Simulation summary

Q: What does r2SCAN+U give for CrFeCl4 (P-1)?
A: The calculated density is 2.94 g/cm3 and the signed distance to the hull of all other phases (positive above) is 15 meV atom⁻¹.

Q: What does r2SCAN+rVV10 give for MoI3 (P6_3/mcm)?
A: The mean atomic volume is 36.1 Å³/atom.

Q: What does DFT-LDA give for ZnMgNa2As2 (P-4m2) (+2% isotropic strain within the (001) plane)?
A: The strain energy is 4.529 meV atom⁻¹ and the half-trace of the in-plane stress tensor (compression negative) is 1.740 GPa.

Task: estimate the PET-OMAD-S (machine-learned potential) result for Al2PtLi (Fm-3m) (remark: without LO-TO splitting).
Answer: highest-frequency Γ mode without LO–TO splitting 418 cm⁻¹

Task: estimate the PET-OMat-S (machine-learned potential) result for ZrVC2 (P4/mmm).
Answer: mean atomic volume 11.1 Å³/atom

Q: What does r2SCAN+D4 give for AlGeTe3 (P-31m)?
A: The calculated density is 5.32 g/cm3 and the signed distance to the hull of all other phases (positive above) is -1 meV atom⁻¹.

Task: estimate the r2SCAN+rVV10 result for BiFr3Br6 (P4_2/m).
Answer: frequency of the lowest-lying optical mode 25 cm⁻¹ and highest phonon frequency 163 cm⁻¹

Task: estimate the MS2 result for MoAs (I4_1md).
Answer: mean atomic volume 15.9 Å³/atom

Q: What does r2SCAN+U give for Fe3Sb2O10 (C2)?
A: The computed energy band gap is 0.62 eV.

Q: What does HSE06 hybrid DFT give for AuKO2 (Pmmm)?
A: The computed energy band gap is 2.88 eV.

Task: estimate the DFT (PBEsol) result for layered perovskite Ti3La2Na2O10 (+4.5% isotropic strain within the (001) plane) (remark: doubtful).
Answer: directionally averaged hole effective mass (harmonic mean) 1.683 m_0

Task: estimate the time-dependent LDA result for BeP8 (P-31m).
Answer: position of the main maximum of −Im(1/ε) in TD-DFT 20.6 eV